Computed values

Within hybrid DFT (HSE06), Sr3Ga2O6 (I4/mmm, #139) is found to have a calculated Eg of 2.85 eV.